Computed values

Crystal, Space group, System, Theory, Remark, Result
KSc2F7, Cmmm, hole carriers, r2SCAN+SOC, "The holes are so heavy that they may hop rather than move in bands, which the calculation assumes", peak relaxation-time-normalized power factor at room temperature 18 ×10¹⁰ W/(m K² s); peak relaxation-time-normalized power factor at 600 K 20 ×10¹⁰ W/(m K² s); peak relaxation-time-normalized power factor at 900 K 21 ×10¹⁰ W/(m K² s)
Sr2Ca2Bi2O, I4/mmm, conduction electrons, r2SCAN+SOC, "The undoped crystal's own electrons and holes change the coefficient by 10 μV/K or more up to 10¹⁸ per cm³ at 900 K, and the second set's often at heavier doping and lower temperature too. Those values hang on the gap, and on giving electrons and holes the same relaxation time. r2SCAN usually makes a gap too narrow. HSE06 gives these bands a gap of 0.75 eV", (S²σ/τ)_max at T = 600 K subject to abs(S) ≥ 100 μV/K 6.8 ×10¹⁰ W/(m K² s); (S²σ/τ)_max at T = 900 K subject to abs(S) ≥ 100 μV/K 14 ×10¹⁰ W/(m K² s)
Ca6Ge2O, Fm-3m, conduction electrons, HSE06+SOC, -, peak relaxation-time-normalized power factor at room temperature 5.3 ×10¹⁰ W/(m K² s); peak relaxation-time-normalized power factor at 600 K 20 ×10¹⁰ W/(m K² s); peak relaxation-time-normalized power factor at 900 K 43 ×10¹⁰ W/(m K² s)
Bi2GeSe4, R-3m, electrons, HSE06+SOC, -, peak relaxation-time-normalized power factor at room temperature 1.8 ×10¹⁰ W/(m K² s); peak relaxation-time-normalized power factor at 600 K 7.9 ×10¹⁰ W/(m K² s); peak relaxation-time-normalized power factor at 900 K 24 ×10¹⁰ W/(m K² s)
SiP, R-3m, hole carriers, r2SCAN+SOC, "The undoped crystal's own electrons and holes change the coefficient by 10 μV/K or more up to 10¹⁸ per cm³ at 600 K and up to 10¹⁹ at 900 K, and the second set's often at heavier doping and lower temperature too. Those values hang on the gap, and on giving electrons and holes the same relaxation time. r2SCAN usually makes a gap too narrow. HSE06 gives these bands a gap of 1.09 eV", peak relaxation-time-normalized power factor at room temperature 5.6 ×10¹⁰ W/(m K² s); peak relaxation-time-normalized power factor at 600 K 14 ×10¹⁰ W/(m K² s); peak relaxation-time-normalized power factor at 900 K 23 ×10¹⁰ W/(m K² s)
Li2TaO3, C2/m, holes, HSE06+SOC, -, peak relaxation-time-normalized power factor at room temperature 7.7 ×10¹⁰ W/(m K² s); peak relaxation-time-normalized power factor at 600 K 21 ×10¹⁰ W/(m K² s); peak relaxation-time-normalized power factor at 900 K 32 ×10¹⁰ W/(m K² s)
Lu2Hf2O7, C2/m, conduction electrons, r2SCAN+SOC, -, peak relaxation-time-normalized power factor at room temperature 2.9 ×10¹⁰ W/(m K² s); peak relaxation-time-normalized power factor at 600 K 7.9 ×10¹⁰ W/(m K² s); peak relaxation-time-normalized power factor at 900 K 14 ×10¹⁰ W/(m K² s)
Ba2TeSe2, I4/mmm, conduction electrons, r2SCAN+SOC, -, peak relaxation-time-normalized power factor at 600 K 26 ×10¹⁰ W/(m K² s); peak relaxation-time-normalized power factor at 900 K 51 ×10¹⁰ W/(m K² s)
SrYAgSe2S, Cmcm, holes, r2SCAN+SOC, -, (S²σ/τ)_max at T = 600 K subject to abs(S) ≥ 100 μV/K 19 ×10¹⁰ W/(m K² s)
LaInF6, Fm-3m, hole carriers, r2SCAN+SOC, -, peak relaxation-time-normalized power factor at room temperature 24 ×10¹⁰ W/(m K² s); peak relaxation-time-normalized power factor at 600 K 31 ×10¹⁰ W/(m K² s); peak relaxation-time-normalized power factor at 900 K 33 ×10¹⁰ W/(m K² s)
K2Si4O9 wadeite, -, hole carriers, HSE06+SOC, -, peak relaxation-time-normalized power factor at room temperature 14 ×10¹⁰ W/(m K² s); peak relaxation-time-normalized power factor at 600 K 26 ×10¹⁰ W/(m K² s); peak relaxation-time-normalized power factor at 900 K 30 ×10¹⁰ W/(m K² s)
PdSiSe3, C2/m, electrons, r2SCAN+SOC, "The undoped crystal's own electrons and holes change the coefficient by 10 μV/K or more up to 10¹⁸ per cm³ at 900 K, and the second set's often at heavier doping and lower temperature too. Those values hang on the gap, and on giving electrons and holes the same relaxation time. r2SCAN usually makes a gap too narrow", peak relaxation-time-normalized power factor at room temperature 7.1 ×10¹⁰ W/(m K² s); peak relaxation-time-normalized power factor at 600 K 22 ×10¹⁰ W/(m K² s); peak relaxation-time-normalized power factor at 900 K 38 ×10¹⁰ W/(m K² s)
Mg3CdO4, Pmn2_1, conduction electrons, r2SCAN+SOC, -, peak relaxation-time-normalized power factor at room temperature 2.4 ×10¹⁰ W/(m K² s); peak relaxation-time-normalized power factor at 600 K 6.6 ×10¹⁰ W/(m K² s); peak relaxation-time-normalized power factor at 900 K 12 ×10¹⁰ W/(m K² s)
rhombohedral CsGeBr3, -, conduction electrons, HSE06+SOC, -, (S²σ/τ)_max at room temperature subject to abs(S) ≥ 100 μV/K 3.9 ×10¹⁰ W/(m K² s); (S²σ/τ)_max at T = 600 K subject to abs(S) ≥ 100 μV/K 36 ×10¹⁰ W/(m K² s)
BaBi2O4, C2/m, holes, r2SCAN+SOC, -, peak relaxation-time-normalized power factor at room temperature 14 ×10¹⁰ W/(m K² s); peak relaxation-time-normalized power factor at 600 K 17 ×10¹⁰ W/(m K² s); peak relaxation-time-normalized power factor at 900 K 17 ×10¹⁰ W/(m K² s)
Ca2Ag3TaO6, C2/m, conduction electrons, HSE06+SOC, -, peak relaxation-time-normalized power factor at room temperature 4.3 ×10¹⁰ W/(m K² s); peak relaxation-time-normalized power factor at 600 K 12 ×10¹⁰ W/(m K² s); peak relaxation-time-normalized power factor at 900 K 25 ×10¹⁰ W/(m K² s)